Computed values

PtCu2Sn8 (C2/m) / r²SCAN / cell volume V (Z = 2): 533.9 Å³
zinc-blende SnC (F-43m) / r²SCAN / cell volume V: 128.6 Å³ / number of formula units Z: 4